Simulation summary

r2SCAN meta-GGA predicts that La2Pt6CuB (R-3m) has a L* value of 79, a colour parameter a* of -1, a b* of 7 and a chroma C* of 7. r2SCAN meta-GGA predicts that Ba1 Mg4 Sn2 (P4₂/mnm, No. 136) has a L* value of 81, a colour parameter a* of -1, a b* of 1 and a chroma C* of 1. r2SCAN meta-GGA predicts that Al9 Co3 Nd2 (Cmcm, No. 63) has a L* value of 77, a colour parameter a* of -1, a b* of 0.00 and a chroma C* of 1. r2SCAN meta-GGA gives Al1 Zr2 (Cmcm, No. 63) a L* value of 80, a colour parameter a* of -1, a b* of 2 and a chroma C* of 2. r2SCAN meta-GGA predicts that Mg23 Th6 (Fm3̄m, No. 225) has a L* value of 90, a colour parameter a* of -1, a b* of 6 and a chroma C* of 6. r2SCAN meta-GGA gives BiAlTaO6 (P312) a L* value of 51, a colour parameter a* of 0.00, a b* of 0.00 and a chroma C* of 0.00. r2SCAN meta-GGA predicts that CaCu5-type LaCu5 (P6/mmm) has a L* value of 77, a colour parameter a* of 4, a b* of 5 and a chroma C* of 6. r2SCAN meta-GGA predicts that Mg3 Pd12 Ti1 (P4/mmm, No. 123) has a L* value of 83, a colour parameter a* of 1, a b* of 4 and a chroma C* of 4.